First-principles data

At the r2SCAN level, Pd2In2O7 (Fd-3m) (at 600 K) shows a median MFP of heat-carrying phonons of 67 nm, a median speed of heat-carrying phonons of 3.5 km s⁻¹ and a median τph (heat carriers) of 12 ps.